Calculated properties

r²SCAN predicts that tetragonal calcium titanate [I4/mcm, #140] has a conventional cell volume (Z = 4) of 223.4 Å³.

GGA-PBEsol predicts that monoclinic CdAu2GeSeSTe2 [Cm, #8] has a conventional cell volume of 429.0 Å³, a number of atoms in the cell of 16 and a volume per atom of 26.82 Å³.

MS2 predicts that Y2MnCo3 [R-3m] (remark: doubtful) has a conventional cell volume (hexagonal axes, 18 atoms) of 281.9 Å³.

MACE-MPA-0 (machine-learned potential) gives monoclinic IrTl4S4 [C2/m, #12] a conventional cell volume (18 atoms) of 457.9 Å³ and a volume per atom of 25.44 Å³.

GGA-PBEsol gives CuBC4N4 [P-43m] a conventional cell volume (10 atoms) of 154.8 Å³.

MACE-MPA-0 (machine-learned potential) gives Ti3MoRuCo [P4mm] a conventional cell volume of 87.29 Å³ and a number of formula units Z of 1.

r2SCAN+rVV10 gives orthorhombic AlRuSb [Cmce, #64] a conventional cell volume (Z = 16) of 881.3 Å³.

HSE06 gives monoclinic BiCaS2Cl [C2/m, #12] a conventional cell volume of 541.0 Å³ and a number of formula units Z of 4.

r2SCAN+rVV10 gives tetragonal ordered Ge0.5Sn1.5ZnO3 [P4mm, #99] a conventional cell volume of 196.2 Å³, a number of atoms in the cell of 12 and a volume per atom of 16.35 Å³.

BEEF-vdW gives La2NiAg [P4/mmm] a conventional cell volume (Z = 1) of 102.6 Å³.

r²SCAN gives cuspidine-type Ga2Nd4O9 a conventional cell volume (60 atoms) of 936.6 Å³.

PET-OMat-S (machine-learned potential) predicts that tetragonal TlLa5Se4 [I4/m, #87] has a conventional cell volume of 598.8 Å³, a number of formula units Z of 2 and a volume per atom of 29.94 Å³.

r²SCAN gives monoclinic Tl2Li2SiO4 [C2, #5] a conventional cell volume (18 atoms) of 279.4 Å³.

PET-OMat-S (machine-learned potential) predicts that monoclinic ordered Sn0.2Si0.8 [C2/m, #12] has a conventional cell volume of 459.8 Å³ and a number of atoms in the cell of 20.

PET-OMat-S (machine-learned potential) predicts that Cd2SnGeP2Sb2 [C2] has a conventional cell volume of 469.0 Å³, a number of formula units Z of 2 and a volume per atom of 29.32 Å³.

r²SCAN predicts that cubic LaZn [Pm-3m, #221] has a conventional cell volume (2 atoms) of 53.03 Å³.

r²SCAN predicts that tetragonal Pd4Nb5P4 [I4/m, #87] has a conventional cell volume (Z = 2) of 390.5 Å³ and a volume per atom of 15.02 Å³.

r²SCAN predicts that tetragonal SnTe3 [P4/nmm, #129] has a conventional cell volume (Z = 2) of 258.7 Å³.

LDA predicts that trigonal platinum diantimonide (PtSb2) [P-3m1, #164] has a conventional cell volume of 68.65 Å³ and a number of formula units Z of 1.

EAM (force field) predicts that Co4Pt5Ni4 [I4/m] has a conventional cell volume (Z = 2) of 320.1 Å³ and a volume per atom of 12.31 Å³.

GGA-PBEsol predicts that Ga2GeO5 [Pnnm] has a conventional cell volume (Z = 4) of 396.1 Å³ and a volume per atom of 12.38 Å³.

r²SCAN gives tetragonal ZnRu4La2Si3 [P-4m2, #115] a conventional cell volume (Z = 1) of 177.5 Å³ and a volume per atom of 17.75 Å³.

r²SCAN predicts that monoclinic CdB2F8 [C2/c, #15] has a conventional cell volume of 555.7 Å³, a number of atoms in the cell of 44 and a volume per atom of 12.63 Å³.

r²SCAN predicts that Mg5NiZn4 [P4/mmm] has a conventional cell volume (10 atoms) of 164.3 Å³.